Simulation summary

r2SCAN meta-GGA run on calcium zinc silicide (CaZnSi) (P6_3/mmc) finished: zz component of the Zn electric-field-gradient tensor in its principal axis system = 10.3 ×10²¹ V/m², electric field gradient asymmetry η at the zinc nucleus = 0.00, magnitude of the Zn quadrupole coupling constant = 30.5 MHz, highest Zn NQR frequency = 9.14 MHz
r²SCAN+rVV10 with HSE06 band edges run on film of copper(111) on tetragonal zirconia-type hafnium oxide (001) finished: n-type Schottky barrier = 1.75 eV
r2SCAN meta-GGA run on Cu2PbTe2S (Imm2) finished: average volume per atom = 26.8 Å³/atom
r2SCAN meta-GGA run on Ca2YIn intermetallic (P4mm) finished: average volume per atom = 33.9 Å³/atom
r2SCAN meta-GGA run on strontium nickel antimonide (SrNi2Sb2) (P4/nmm), 121Sb Mössbauer parameters finished: average Mössbauer isomer shift (IS) referenced to InSb = 0.97 mm/s
r²SCAN+rVV10 run on zinc fluoride (ZnF6) (P-1) finished: second-order elastic constant C45 = 1.4 GPa, second-order elastic constant C46 = 0.6 GPa, second-order elastic constant C56 = 0.9 GPa
r²SCAN+rVV10 with HSE06 band edges run on Cmcm VB(001) on Imma NiFe2O4(100) [spinel (110)] (remark: this method failed a lab check: a barrier's change between two metals on one substrate) finished: n-type Schottky barrier = 1.35 eV, p-type Schottky barrier = 1.16 eV
r²SCAN with HSE06 band edges run on Mg3TeO6 (R3), interstitial O finished: zero-phonon line energy E_ZPL for capture of an electron by the defect with charge +1 = 3.67 eV, Franck–Condon shift for electron capture at charge +1 = 1.30 eV, avg. phonon energy (e⁻ capture at q = +1) = 62 meV, lower limit on the Huang–Rhys factor for electron capture by a center of charge +1 = 20.9, classical energy barrier to non-radiative electron capture by the defect in charge state +1 = 1.08 eV, photoluminescence peak energy for radiative recombination of a conduction-band electron with the defect in charge state +1 = 2.37 eV
r2SCAN meta-GGA run on cesium osmium oxide (CsOsO4) (I4_1/a) finished: ΔEf = -1.40 eV/atom
HSE06 hybrid DFT run on Rb3Ca2UO6 (C2/m) finished: calculated energy band gap = 3.95 eV
r²SCAN+U run on Cu4MnCl6F (F-43m) finished: volume dependence of the magnetic moment, ∂ln m/∂ln V = 0.28, inverse volume compressibility = 46.6 GPa
r2SCAN meta-GGA run on Hf9Re4Fe intermetallic (P6_3/mmc) finished: magnetization M = 0.00 μB/atom
r²SCAN with HSE06 band edges run on Ag2CdSiSe2S2 (C2), P on Si's site, in the growth that favours it most (remark: further charges may be stable) finished: defect formation energy at the valence band maximum (q = +1) = -0.21 eV, defect formation energy at the valence band maximum (q = 0) = 1.28 eV, defect formation energy at the valence band maximum (q = -1) = 2.61 eV
r²SCAN+rVV10 run on C14H18F6N2O2 (P-1) finished: electron occupation of the 2p subshell per carbon atom = 2.6, DOS-weighted average of E − E_VBM over occupied C 2p states = -4.85 eV, electron occupation of the 1s subshell per hydrogen atom = 0.7, DOS-weighted average of E − E_VBM over occupied H 1s states = -4.64 eV, electron occupation of the 2p subshell per oxygen atom = 4.6, DOS-weighted average of E − E_VBM over occupied O 2p states = -2.76 eV
r²SCAN+rVV10 run on Cu4GeS2F4 (P4/mnc) finished: average volume per atom = 17.6 Å³/atom
r²SCAN+U run on strontium nickel oxide (Sr18Ni13O42) (P1) finished: average volume per atom = 12.7 Å³/atom
r2SCAN meta-GGA run on WMnPt4 (P4/mmm) finished: magnetization M = 0.00 μB/atom
HSE06 hybrid DFT run on TaPtGe (Pnma) finished: ΔEf = -0.57 eV/atom
r²SCAN+D3(BJ) run on Y2CI2 (R-3m), neutral C vacancy, 35-atom cell (remark: doubtful) finished: net spin magnetic moment per cell = 0.253 μ_B, largest on-site spin moment = 0.010 μ_B
r2SCAN meta-GGA run on Nb4CoGa intermetallic (P4/mcc) finished: DOS at EF = 0.85 per eV per atom
r²SCAN+rVV10 run on Ac2NI3 (C2/m) finished: ΔEf = -1.78 eV/atom
r²SCAN+U+rVV10 run on C2H20CuLi2N6O22P6 (P-1) finished: shortest O–H bond length = 0.97 Å, shortest N–H bond length = 1.01 Å, shortest C–N bond length = 1.33 Å, shortest P–O bond length = 1.48 Å, shortest Li–O bond length = 1.87 Å, shortest Cu–O bond length = 1.93 Å
r²SCANh run on Lu2GeO5 (Pnnm) (remark: without LO-TO splitting) finished: ω_max(Γ) = 874 1/cm
r²SCAN+rVV10 run on KTmCl4 (C2/c) (remark: 4f levels left out) finished: energy above the convex hull = 47 meV atom⁻¹, crystallographic density Dx = 3.07 g/cc